First-principles data

With r²SCAN+U, we obtain for Br6 Cs1 Ga1 U1 (space group P-31c) a formation energy relative to the convex hull of 112 meV per atom and a density ρ of 3.81 g/cm^3.